Computed values

[DFT-r2SCAN] hexagonal Sc2InS (#194): elastic constant C33 = 144.2 GPa, elastic constant C44 = 64.13 GPa, Poisson's ratio (Hill average) = 0.242, longitudinal speed of sound in a polycrystal = 5.646 km/s, transverse speed of sound in a polycrystal = 3.292 km/s, elastic Debye temperature = 393.9 K
[DFT-r2SCAN] Ti4V3Cr5 (Amm2): log moment slope with log volume = 29.3, hydrostatic bulk modulus = 128 GPa
[DFT-r2SCAN] monoclinic Pt2PdIn (#11): reflectance (450 nm) = 55 %, reflectance (550 nm) = 58 %, reflectance (633 nm) = 62 %, reflectance (650 nm) = 63 %
[r2SCAN+U] monoclinic Li2FeGaO4 (#10): electrons per atom (filled shells, Fe 3d) = 5.6, band centre from the valence band top (filled shells, Fe 3d) = -5.78 eV, electrons per atom (filled shells, Ga 4s) = 0.5, band centre from the valence band top (filled shells, Ga 4s) = -5.94 eV, electrons per atom (filled shells, Ga 4p) = 0.7, band centre from the valence band top (filled shells, Ga 4p) = -4.12 eV
[vdW-DF3-opt1] trigonal NbSnS2Se2 (#164): density of states within about 0.2 eV of the Fermi level = 0.369 states/eV per atom
[DFT-HSE06] Sc3GeS2 (P-3m1), Bi substituting for Ge, 1 in 4: substitution energy = 0.76 eV
[DFT-r2SCAN] monoclinic Ca2Pt2ZnIn3 (#8): electrons per atom (filled shells, In 5p) = 2.5, band centre from the Fermi level (filled shells, In 5p) = -2.86 eV
[r2SCAN+rVV10] trigonal HgAlSeBr (#156): electron density of states mass = 0.80 m_e, effective density of conduction states at 300 K = 1.8e+19 per cm³, distance to the next conduction band = 0.41 eV, hole mass = 0.77 m_e, hole density of states mass = 1.2 m_e, effective density of valence states at 300 K = 3.4e+19 per cm³